First-principles data

compound	symmetry	method	remark	result
NiO8ICl	R3	DFT-LDA	another spin order may be lower	total spin moment per formula unit 2.00 μB
TlSnBrF2	Ima2	r2SCAN+rVV10	-	total magnetic moment 0.00 μB/formula unit
VNi12Ga3	P4/mmm	DFT (r2SCAN)	-	net magnetic moment 1.91 μB/formula unit
LuAg2	I4/mmm	r2SCAN+rVV10	-	magnetic moment 0.00 μB/formula unit
MgTc2O8	P-3m1	DFT (r2SCAN)	-	net moment 0.00 μB per formula unit
Gd5Si3C	P6_3/mcm	PBE+U	other calculations of this phase find no net moment	net magnetic moment 36.31 μB/formula unit
Mn3PtF8	P-42m	DFT (r2SCAN)	another spin order may be lower	total spin moment 3.0 μB per formula unit
Zr2V3W	R-3m	DFT (r2SCAN)	-	net magnetic moment 0.4 μB/formula unit